We ran r2SCAN+rVV10 on K2NaTlCl6 (P21/c) and found that its ΔE_hull is 0.0 meV per atom, its cohesive energy of the solid is 3.09 eV atom⁻¹, its density ρ is 3.20 g/cm^3 and its formation enthalpy with spin-orbit coupling is -1.757 eV atom⁻¹.

When Ca3B2S6 (C2/c) is calculated with DFT (r2SCAN), the ΔE_hull is 35 meV per atom, the cohesive energy of the solid is 4.84 eV atom⁻¹ and the density ρ is 2.44 g/cm^3.

We ran DFT (r2SCAN) on PuBiLi2S4 (No. 10) and found that its ΔE_hull is 7 meV per atom, its cohesive energy of the solid is 3.94 eV atom⁻¹, its density ρ is 5.72 g/cm^3 and its formation enthalpy with spin-orbit coupling is -1.322 eV atom⁻¹.

When cubic perovskite PaRbO3 is calculated with DFT (r2SCAN), the ΔE_hull is 0.0 meV per atom, the cohesive energy of the solid is 6.49 eV atom⁻¹, the density ρ is 7.19 g/cm^3 and the formation enthalpy with spin-orbit coupling is -3.377 eV atom⁻¹.

We ran r2SCAN+rVV10 on C10H21Cl2N3OPt (P-1) and found that its ΔE_hull is 143 meV per atom, its cohesive energy of the solid is 4.27 eV atom⁻¹, its density ρ is 2.29 g/cm^3 and its formation enthalpy with spin-orbit coupling is -0.270 eV atom⁻¹.

We ran r2SCAN+U on TiAl2MnO6 (No. 146) and found that its ΔE_hull is 60 meV per atom and its density ρ is 4.40 g/cm^3.

When Tl2LiRbSe2 (No. 26) is calculated with r2SCAN+rVV10, the ΔE_hull is 35 meV per atom, the cohesive energy of the solid is 2.97 eV atom⁻¹, the density ρ is 6.11 g/cm^3 and the formation enthalpy with spin-orbit coupling is -0.840 eV atom⁻¹.

When CaBaGe (No. 129) is calculated with DFT (r2SCAN), the ΔE_hull is 0.0 meV per atom, the cohesive energy of the solid is 3.39 eV atom⁻¹ and the density ρ is 4.06 g/cm^3.

When C17H17NO5 (No. 2) is calculated with r2SCAN+rVV10, the ΔE_hull is 198 meV per atom, the cohesive energy of the solid is 5.02 eV atom⁻¹ and the density ρ is 1.44 g/cm^3.

We ran DFT (r2SCAN) on Pd5Ni3 (No. 65) and found that its ΔE_hull is 50 meV per atom, its cohesive energy of the solid is 4.28 eV atom⁻¹ and its density ρ is 10.91 g/cm^3.

We ran r2SCAN+rVV10 on CdZn2Se3 (Cc) and found that its ΔE_hull is 7 meV per atom, its cohesive energy of the solid is 2.92 eV atom⁻¹ and its density ρ is 5.48 g/cm^3.

We ran r2SCAN+rVV10 on C14H16N4S2Si (No. 2) and found that its ΔE_hull is 235 meV per atom, its cohesive energy of the solid is 4.80 eV atom⁻¹ and its density ρ is 1.45 g/cm^3.

We ran DFT (r2SCAN) on CdSO4 (No. 63) and found that its ΔE_hull is 0.0 meV per atom, its cohesive energy of the solid is 4.10 eV atom⁻¹ and its density ρ is 4.39 g/cm^3. Experiment gives CdSO4 (Pmn21) a density of 4.691 g/cm³ (given as specific gravity).

We ran r2SCAN+U on VNa2Cl4 (No. 65) and found that its ΔE_hull is 2 meV per atom and its density ρ is 2.37 g/cm^3.

We ran r2SCAN+rVV10 on C14H19NO3S (No. 2) and found that its ΔE_hull is 169 meV per atom, its cohesive energy of the solid is 4.66 eV atom⁻¹ and its density ρ is 1.50 g/cm^3.

We ran r2SCAN+rVV10 on TlF4 (No. 12) and found that its ΔE_hull is 127 meV per atom, its cohesive energy of the solid is 2.72 eV atom⁻¹, its density ρ is 6.04 g/cm^3 and its formation enthalpy with spin-orbit coupling is -1.517 eV atom⁻¹.

We ran DFT (r2SCAN) on RhCdNa2F8 (No. 65) and found that its ΔE_hull is 53 meV per atom, its cohesive energy of the solid is 3.66 eV atom⁻¹ and its density ρ is 4.03 g/cm^3.

We ran DFT (r2SCAN) on TiV7O12 (P1) and found that its ΔE_hull is 0.0 meV per atom, its cohesive energy of the solid is 6.32 eV atom⁻¹ and its density ρ is 4.94 g/cm^3.

We ran r2SCAN+rVV10 on Pa2TlK3Te6 (No. 12) and found that its ΔE_hull is 30 meV per atom, its cohesive energy of the solid is 3.93 eV atom⁻¹, its density ρ is 5.69 g/cm^3 and its formation enthalpy with spin-orbit coupling is -1.094 eV atom⁻¹.

We ran r2SCAN+U on guyanaite (CrO2H) (No. 31) and found that its ΔE_hull is 0.0 meV per atom and its density ρ is 4.51 g/cm^3. Measurements on CrO2H (bracewellite, Pnma) find a density of 4.47 g/cm³ (single crystal).

When AlFeCa2O5 (No. 62) is calculated with r2SCAN+U, the ΔE_hull is 12 meV per atom and the density ρ is 3.85 g/cm^3. In the lab, AlFeCa2O5 (Ima2) shows a density of 3.747 g/cm³ (X-ray density).

When Fr2In2(Te4O10)(TeO3)2 (P-1) is calculated with DFT (r2SCAN), the ΔE_hull is 0.0 meV per atom, the density ρ is 5.78 g/cm^3 and the formation enthalpy with spin-orbit coupling is -1.368 eV atom⁻¹.

We ran r2SCAN+rVV10 on Al2MgBa2Sb4 (No. 12) and found that its ΔE_hull is 61 meV per atom, its cohesive energy of the solid is 3.50 eV atom⁻¹, its density ρ is 5.04 g/cm^3 and its formation enthalpy with spin-orbit coupling is -0.732 eV atom⁻¹.

We ran r2SCAN+U+rVV10 on PdCo2CsBr8 (No. 148) and found that its ΔE_hull is 84 meV per atom and its density ρ is 4.69 g/cm^3.